According to PET-OMat-S (machine-learned potential), Fe8Ni2InGa3 (Pm, monoclinic) has a bulk modulus B of 137 GPa.